Simulation summary

crystal; space group; method; remark; result; experiment
Zr73W5Si22 metallic glass; -; r2SCAN; a learned potential made the glass; "density 6.546 g/cm³; mean coordination 11.987; mean bond length 3.096 Å; formation energy -0.316 eV/atom"; -
Ca8Mg; I4/mmm; r2SCAN; -; "density 1.59 g/cm³; energy above competing phases 26 meV/atom; cohesive energy 2.05 eV/atom; states at Fermi level 1.05 per eV per atom"; -
Zn2SnO4; Pbam; r2SCAN; -; "density 6.444 g/cm³; mean distance to the nearest neighbour 1.953 Å; lattice constant a 5.184 Å; lattice constant b 9.582 Å; lattice constant c 3.253 Å; mean distance from the Sn site to its 6 nearest neighbours 2.087 Å"; Zn2SnO4 (spinel, Fd-3m): density 6.393 g/cm³ (X-ray density)
Ca2Rh3Sb; R-3m; r2SCAN; -; "density 7.43 g/cm³; energy above competing phases -5 meV/atom; cohesive energy 4.53 eV/atom; states at Fermi level 0.52 per eV per atom"; -
Zr3SnO4F6; Fm-3m; r2SCAN; -; density 5.82 g/cm³; -
Sr6TeO6F6; R-3; r2SCAN; -; "density 4.67 g/cm³; cohesive energy 5.17 eV/atom"; -
CuNbSiSb; P4mm, No. 99; r²SCAN+rVV10; -; "density 7.73 g/cm³; energy above competing phases 66 meV/atom; cohesive energy 4.97 eV/atom; states at Fermi level 0.23 per eV per atom"; -
NbHf4Ge4; Pnma, No. 62; r2SCAN; -; "density 11.18 g/cm³; energy above competing phases -26 meV/atom; cohesive energy 6.03 eV/atom; states at Fermi level 0.38 per eV per atom"; -